First-principles data

We ran DFT-r2SCAN on Sc3GaO [#221] and found that its electrical resistivity of a square nanowire 8 nm wide at 300 K (r2SCAN, with any SOC correction) is 49.3 μΩ-cm, its electron transport relaxation time τtr at 300 K (Drude model, r2SCAN, incl. any SOC correction) is 11.4 fs, its phonon-limited resistivity at 77 K from the Ziman formula (r2SCAN, including any spin-orbit correction) is 3.45 μΩ-cm, its bare plasma frequency from the r2SCAN functional, after any correction for spin-orbit effects is 3.64 eV, its temperature coefficient of resistivity (TCR) due to electron-phonon scattering at 300 K is 0.396 % per K and its maximum-to-minimum directional resistivity ratio from r2SCAN with any spin-orbit coupling correction is 1.00. We ran DFT-r2SCAN on Ti2Cu2Be15 [R-3m] (spin-orbit: if heavy) and found that its electrical resistivity of a square nanowire 8 nm wide at 300 K (r2SCAN, with any SOC correction) is 32.1 μΩ-cm.